Crystal & Theory & Remark & Result \\
\hline
TlAlF4 (001)/NdN (100) heterojunction & r2SCAN+rVV10 with HSE06 band edges & 4f levels left out & valence band offset (TlAlF4 relative to NdN) -3.14 eV; conduction band offset (TlAlF4 relative to NdN) 1.63 eV \\
SrZrN2 (10-14)/ZnAl2S4 (110) heterojunction & r2SCAN+rVV10 with HSE06 band edges & - & valence band offset (SrZrN2 relative to ZnAl2S4) 2.23 eV; conduction band offset (SrZrN2 relative to ZnAl2S4) -0.03 eV \\
I-42d CdGeAs2(110) on F-43m InP(110) & r2SCAN+rVV10 with HSE06 band edges & - & valence band offset (CdGeAs2 relative to InP) 0.486 eV; conduction band offset (CdGeAs2 relative to InP) -0.442 eV \\
GaSb (110)/Si3Ge (112) [diamond structure (110)] heterojunction & r2SCAN+rVV10 with HSE06 band edges & - & valence band offset (GaSb relative to Si3Ge) 0.10 eV; conduction band offset (GaSb relative to Si3Ge) -0.11 eV \\
F-43m ZnSe(110) on Pnma LaRhO3(001) & r2SCAN+rVV10 with HSE06 band edges & - & valence band offset (ZnSe relative to LaRhO3) -0.207 eV; conduction band offset (ZnSe relative to LaRhO3) -0.0114 eV \\
F-43m GaAs(110) on I-42d CdSnP2(110) & HSE & not checked against measurements & valence band offset (GaAs relative to CdSnP2) 0.31 eV; conduction band offset (GaAs relative to CdSnP2) 0.44 eV \\
CdZnTe2 (112) [zincblende (110)]/cubic HfO2 (110) heterojunction & r2SCAN+rVV10 with HSE06 band edges & - & valence band offset (CdZnTe2 relative to HfO2) 2.80 eV; conduction band offset (CdZnTe2 relative to HfO2) -1.10 eV \\
Nd2O3 (0001)/YOF (0001) heterojunction & r2SCAN+rVV10 with HSE06 band edges & 4f levels left out & valence band offset (Nd2O3 relative to YOF) -0.272 eV; conduction band offset (Nd2O3 relative to YOF) -1.66 eV \\
LiI (100)/RbLaSe2 (10-11) heterojunction & r2SCAN+rVV10 with HSE06 band edges & - & valence band offset (LiI relative to RbLaSe2) -0.93 eV; conduction band offset (LiI relative to RbLaSe2) 1.17 eV \\
CdGeAs2 (110)/InGaAs2 (112) [zincblende (110)] heterojunction, lattice match 2 & r2SCAN+rVV10 with dielectric-dependent hybrid r2SCAN band edges & not checked against measurements & valence band offset (CdGeAs2 relative to InGaAs2) -0.04 eV; conduction band offset (CdGeAs2 relative to InGaAs2) -0.17 eV \\
CaF2 (111)/YOF (01-12) heterojunction, lattice match 2 & r2SCAN+rVV10 with HSE06 band edges & - & valence band offset (CaF2 relative to YOF) -2.42 eV; conduction band offset (CaF2 relative to YOF) 0.415 eV \\
F-43m InP(110) on P63/mmc BaAgP(10-10) & r2SCAN+rVV10 with HSE06 band edges & - & valence band offset (InP relative to BaAgP) -1.15 eV; conduction band offset (InP relative to BaAgP) -0.500 eV \\